Simulation summary

r²SCAN with spin–orbit coupling gives perovskite CaPbO3 (remark: The undoped crystal's own electrons and holes change the coefficient by 10 μV/K or more up to 10¹⁸ per cm³ at 900 K, and the second set's often at heavier doping and lower temperature too. Those values hang on the gap, and on giving electrons and holes the same relaxation time. r2SCAN usually makes a gap too narrow. HSE06 gives these bands a gap of 1.70 eV) a undoped carriers of each sign (900 K) of 9.7e+16 per cm³.

r2SCAN gives Ca3NiAl3Sn2 in P-62m, No. 189 a bulk modulus of 61 GPa.